Simulation summary

GW (G₀W₀@PBE) run on Cd₂SrAs₂ in No. 164 finished: calculated smallest valence-to-conduction band gap at the same k-point = 0.726 eV
HSE (33% exact exchange) defect energies with mass action run on 10^20.2 cm⁻³ Zn-doped CuAlS₂ from growth at 950 °C, Cu share 1 and anion share 1 finished: log₁₀ solid solubility (cm⁻³) = 20.30, thermodynamic supersaturation = -0.0258 eV
HSE06+D3 run on Cd2SBr2 in I-4m2 finished: formation energy per atom = -0.85 eV per atom
r2SCAN run on CrTiH₃ in No. 129 finished: theoretical density = 4.45 g cm⁻³, cohesive energy of the solid = 3.33 eV per atom, total DOS at the Fermi energy = 0.243 per eV per atom
PBEsol with the coupling to phonons run on Nb3Bi2 in I4/mmm finished: electronic specific heat coefficient γ = 11.29 mJ/(mol K²)
PBEsol run on NbTiCN in No. 123 finished: minimum optical phonon frequency ω_min at the Γ point (imaginary modes negative) = 236.6 cm^-1
r2SCAN+rVV10 run on RuRb₂Cl₄F₂ in No. 12 finished: theoretical density = 3.43 g cm⁻³, cohesive energy of the solid = 3.63 eV per atom
PBE+D3(BJ) run on MoSTe, sheet, two layers, turned 180°, Te over Mo finished: bilayer E_bind per unit area = 0.583 J/m^2